DFT results

1. palladium mercury oxide (Pd$_3$HgO$_6$) [Cmmm]: r²SCAN+rVV10 volume of the unit cell 231.2 Å³, number of formula units Z 2
2. CrW$_3$C$_2$N$_2$ [P3m1]: DFT-r2SCAN volume of the unit cell 78.06 Å³, number of formula units Z 1, volume per atom 9.758 Å³
3. Hf-Au-Li compound HfAuLi$_2$ [F$\bar{4}$3m]: DFT-PBEsol volume of the unit cell (Z = 4) 262.7 Å³
4. Ag-Cu compound AgCu [P4/nmm]: DFT-PBEsol volume of the unit cell (Z = 2) 56.15 Å³